First-principles data

## C24H27NO6 (P1)
r2SCAN+rVV10 shifted to the HSE06 gap results
RI (long-wavelength limit): 1.75
electronic part of the relative permittivity (εel): 3.08
589 nm refractive index: 1.81
birefringence in the long-wavelength limit: 0.262
Δn(589 nm): 0.316
constringence: 17